[r²SCAN] NiAuIn₂ in #164: minimum Ni–Au interatomic distance = 2.60 Å, minimum Ni–In interatomic distance = 2.65 Å
[r2SCAN+rVV10] rocksalt gadolinium antimonide: L* = 69, CIE a* = 2, b* coordinate in CIELAB colour space = 3, C* value in CIELAB color space = 4
[r2SCAN+rVV10] Ba2InSbO in P21/m, at 300 K: phonon thermal conductivity = 2.2 W/mK, lattice thermal conductivity κl in the absence of isotopic disorder = 2.2 W/mK, lattice thermal conductivity of a polycrystal with 100 nm grains = 1.5 W/mK, lattice component of thermal diffusivity = 1.7 mm²/s, constant-volume volumetric heat capacity ρc_v = 1.23 MJ/(m³ K), heat-capacity-weighted relative anharmonic linewidth (% of phonon frequency) = 1.6
[HSE] P_Si at the C49-TiSi₂(021)/Si(110) interface, incorporated dose: 1.19x10^14 at/cm2 (remark: an idealized interface; the same calculation in r2SCAN failed its lab check): n-type SBH modulation by the interfacial dopant, relative to the undoped contact = 0.02 eV